Computed values

SrAl2Se4 (space group #66), H interstitial defect (H_{i}), defect formation energy minimized over growth conditions
functional: r2SCAN+rVV10 with HSE06 band edges
E_form at the VBM (q = +1): 0.38 eV
E_form at the VBM (q = -1): 4.43 eV

Sn2WMoSe8 (space group P3m1)
functional: DFT (LDA)
density of states N(E) averaged over approximately EF ± 0.4 eV: 0.259 states/eV per atom

BaTiSeS2 (space group #20)
functional: hybrid DFT (HSE06)
theoretical band gap Eg: 0.48 eV

Ba4BiSe2 (space group #141), neutral Se vacancy (V_{Se}), supercell of 28 atoms
functional: hybrid DFT (HSE06)
remark: doubtful: the average over energy may be far from the value at the Fermi level itself, and can even change the other way
density of states N(E) averaged over approximately EF ± 0.4 eV: 0.649 states/eV per atom